Simulation summary

Sn3SSe5 (space group P3m1, No. 156) by rev-vdW-DF2 → unit cell volume 236.7 Å³, number of formula units Z 1
BaZn2GeAs (space group I4mm, No. 107) by r2SCAN+rVV10 → unit cell volume 226.4 Å³, number of atoms in the cell 10
ramsdellite-type titania by revTPSS → unit cell volume (Z = 4) 138.0 Å³, volume per atom 11.50 Å³
GeI3 (space group R-3) by CHGNet 0.3.0+D3(BJ) (machine-learned potential) (remark: doubtful: it relaxed to a cell whose proportions differ from the given one's by over 8%) → unit cell volume (hexagonal axes) 901.6 Å³, number of atoms in the cell 24
Co2PtAl3 (space group P4/mmm) by PBEsol → unit cell volume 74.15 Å³, number of formula units Z 1
LaAg2Sb2 (space group Cmcm, No. 63) by r2SCAN+rVV10 → unit cell volume 490.8 Å³, number of formula units Z 4
Sr2HfSnO6 (space group P4/mmm, No. 123) by PBE → unit cell volume (Z = 1) 141.8 Å³, volume per atom 14.18 Å³
MgCdZnSe3 (space group Imm2) by PET-MAD-S 1.6 (machine-learned potential) → unit cell volume 310.2 Å³, number of atoms in the cell 12